* Mn2WO5 (C2/c): r2SCAN+U electric field gradient V$_{zz}$ at Mn -2.78 ×10²¹ V/m², Mn-site field-gradient asymmetry parameter 0.52, magnitude of C$_{Q}$(Mn) 22.2 MHz, highest-frequency Mn NQR line 6.35 MHz, electric field gradient V$_{zz}$ at W 38.8 ×10²¹ V/m², W-site field-gradient asymmetry parameter 0.07
* LiZnInF6 (P42nm): r2SCAN electric field gradient V$_{zz}$ at Li -0.041 ×10²¹ V/m², Li-site field-gradient asymmetry parameter 0.24, magnitude of C$_{Q}$(Li) 0.039 MHz, highest-frequency Li NQR line 0.020 MHz, electric field gradient V$_{zz}$ at Zn 1.98 ×10²¹ V/m², Zn-site field-gradient asymmetry parameter 0.13
* CaLaNiCu (Amm2): r2SCAN electric field gradient V$_{zz}$ at Ca -0.37 ×10²¹ V/m², Ca-site field-gradient asymmetry parameter 0.07, magnitude of C$_{Q}$(Ca) 0.368 MHz, highest-frequency Ca NQR line 0.079 MHz, electric field gradient V$_{zz}$ at La -4.17 ×10²¹ V/m², La-site field-gradient asymmetry parameter 0.46
* Hf3FeC (Cmcm): r2SCAN electric field gradient V$_{zz}$ at Fe -3.69 ×10²¹ V/m², Fe-site field-gradient asymmetry parameter 0.64, electric field gradient V$_{zz}$ at C -0.07 ×10²¹ V/m², C-site field-gradient asymmetry parameter 0.58
* Ca$_{3}$Ni$_{2}$O$_{6}$ (I4/mmm): r2SCAN+U electric field gradient V$_{zz}$ at Ni -0.94 ×10²¹ V/m², Ni-site field-gradient asymmetry parameter 0.00, magnitude of C$_{Q}$(Ni) 3.69 MHz, highest-frequency Ni NQR line 1.85 MHz
* Hf4IrPd (P4/mcc): r2SCAN electric field gradient V$_{zz}$ at Pd -2.70 ×10²¹ V/m², Pd-site field-gradient asymmetry parameter 0.00
* Sc$_{3}$Zr$_{3}$TaN$_{8}$ (R$\bar{3}$m): r2SCAN electric field gradient V$_{zz}$ at Sc 0.73 ×10²¹ V/m², Sc-site field-gradient asymmetry parameter 0.49, magnitude of C$_{Q}$(Sc) 3.90 MHz, highest-frequency Sc NQR line 0.814 MHz, electric field gradient V$_{zz}$ at Zr 1.86 ×10²¹ V/m², Zr-site field-gradient asymmetry parameter 0.93
* ZnMn$_{3}$N$_{2}$ (P6$_{3}$/mmc): r2SCAN electric field gradient V$_{zz}$ at Zn -5.30 ×10²¹ V/m², Zn-site field-gradient asymmetry parameter 0.01, magnitude of C$_{Q}$(Zn) 15.6 MHz, highest-frequency Zn NQR line 4.69 MHz, electric field gradient V$_{zz}$ at N -0.42 ×10²¹ V/m², N-site field-gradient asymmetry parameter 0.17
* SrCu9Si2 (I41/amd): r2SCAN electric field gradient V$_{zz}$ at Sr 1.65 ×10²¹ V/m², Sr-site field-gradient asymmetry parameter 0.00, magnitude of C$_{Q}$(Sr) 12.2 MHz, highest-frequency Sr NQR line 2.03 MHz, electric field gradient V$_{zz}$ at Si 2.98 ×10²¹ V/m², Si-site field-gradient asymmetry parameter 0.22
* CaY$_{2}$Se$_{3}$ (P$\bar{3}$m1): r2SCAN electric field gradient V$_{zz}$ at Ca -0.07 ×10²¹ V/m², Ca-site field-gradient asymmetry parameter 0.00, magnitude of C$_{Q}$(Ca) 0.070 MHz, highest-frequency Ca NQR line 0.015 MHz, electric field gradient V$_{zz}$ at Y 0.06 ×10²¹ V/m², Y-site field-gradient asymmetry parameter 0.00
* AlTi$_{4}$S$_{8}$ (F$\bar{4}$3m): r2SCAN electric field gradient V$_{zz}$ at Al -0.02 ×10²¹ V/m², electric field gradient V$_{zz}$ at Ti 1.90 ×10²¹ V/m², Ti-site field-gradient asymmetry parameter 0.02, magnitude of C$_{Q}$(Ti) 11.3 MHz, highest-frequency Ti NQR line 2.43 MHz
* FeZn2Ga (I4/mmm): r2SCAN electric field gradient V$_{zz}$ at Fe -4.97 ×10²¹ V/m², Fe-site field-gradient asymmetry parameter 0.00, electric field gradient V$_{zz}$ at Zn -0.74 ×10²¹ V/m², Zn-site field-gradient asymmetry parameter 0.00, magnitude of C$_{Q}$(Zn) 2.18 MHz, highest-frequency Zn NQR line 0.653 MHz
* C$_{6}$H$_{9}$Cl$_{3}$O (P2$_{1}$/c): r2SCAN+rVV10 electric field gradient V$_{zz}$ at O -16.9 ×10²¹ V/m², O-site field-gradient asymmetry parameter 0.25, magnitude of C$_{Q}$(O) 10.5 MHz, highest-frequency O NQR line 3.11 MHz
* C$_{7}$H$_{4}$BClF$_{3}$KO (P2$_{1}$/c): r2SCAN+rVV10 electric field gradient V$_{zz}$ at Cl 34.6 ×10²¹ V/m², Cl-site field-gradient asymmetry parameter 0.14, magnitude of C$_{Q}$(Cl) 68.3 MHz, highest-frequency Cl NQR line 34.3 MHz
* Y$_{4}$RhAl$_{3}$ (Pmm2): r2SCAN electric field gradient V$_{zz}$ at Rh -7.22 ×10²¹ V/m², Rh-site field-gradient asymmetry parameter 0.94
* LaPd$_{4}$Ga$_{2}$Al (R$\bar{3}$m): r2SCAN electric field gradient V$_{zz}$ at La -7.61 ×10²¹ V/m², La-site field-gradient asymmetry parameter 0.00, magnitude of C$_{Q}$(La) 37.9 MHz, highest-frequency La NQR line 8.13 MHz, electric field gradient V$_{zz}$ at Ga 4.89 ×10²¹ V/m², Ga-site field-gradient asymmetry parameter 0.00
* K2UCl4F2 (P-1, triclinic): r2SCAN+U electric field gradient V$_{zz}$ at K -0.94 ×10²¹ V/m², K-site field-gradient asymmetry parameter 0.79, magnitude of C$_{Q}$(K) 1.37 MHz, highest-frequency K NQR line 0.753 MHz, electric field gradient V$_{zz}$ at F 2.56 ×10²¹ V/m², F-site field-gradient asymmetry parameter 0.33
* K$_{3}$NaAm$_{2}$O$_{6}$ (C2/c): r2SCAN electric field gradient V$_{zz}$ at Na 0.95 ×10²¹ V/m², Na-site field-gradient asymmetry parameter 0.17, magnitude of C$_{Q}$(Na) 2.38 MHz, highest-frequency Na NQR line 1.20 MHz
* NiCoS$_{4}$ (P2/m): r2SCAN+rVV10 electric field gradient V$_{zz}$ at Ni 1.50 ×10²¹ V/m², Ni-site field-gradient asymmetry parameter 0.29, magnitude of C$_{Q}$(Ni) 5.86 MHz, highest-frequency Ni NQR line 2.97 MHz, electric field gradient V$_{zz}$ at Co 2.71 ×10²¹ V/m², Co-site field-gradient asymmetry parameter 0.13
* Y$_{2}$Pt$_{6}$GaB (R$\bar{3}$m): r2SCAN electric field gradient V$_{zz}$ at Y 3.84 ×10²¹ V/m², Y-site field-gradient asymmetry parameter 0.00, electric field gradient V$_{zz}$ at Ga -12.4 ×10²¹ V/m², Ga-site field-gradient asymmetry parameter 0.00, magnitude of C$_{Q}$(Ga) 51.1 MHz, highest-frequency Ga NQR line 25.5 MHz
* YMgZn$_{4}$ (F$\bar{4}$3m): r2SCAN electric field gradient V$_{zz}$ at Y 0.00 ×10²¹ V/m², electric field gradient V$_{zz}$ at Mg 0.00 ×10²¹ V/m², electric field gradient V$_{zz}$ at Zn 0.60 ×10²¹ V/m², Zn-site field-gradient asymmetry parameter 0.00, magnitude of C$_{Q}$(Zn) 1.78 MHz, highest-frequency Zn NQR line 0.534 MHz
* CrGeOS (Imm2): r2SCAN+rVV10 electric field gradient V$_{zz}$ at S -0.78 ×10²¹ V/m², S-site field-gradient asymmetry parameter 0.54, magnitude of C$_{Q}$(S) 1.31 MHz, highest-frequency S NQR line 0.688 MHz
* GaSeF (Pnnm): r2SCAN+rVV10 electric field gradient V$_{zz}$ at F 12.0 ×10²¹ V/m², F-site field-gradient asymmetry parameter 0.06
* LaRh$_{3}$Sn$_{2}$ (Imma): r2SCAN electric field gradient V$_{zz}$ at La 9.97 ×10²¹ V/m², La-site field-gradient asymmetry parameter 0.55, magnitude of C$_{Q}$(La) 49.7 MHz, highest-frequency La NQR line 10.3 MHz, electric field gradient V$_{zz}$ at Sn -12.8 ×10²¹ V/m², Sn-site field-gradient asymmetry parameter 0.51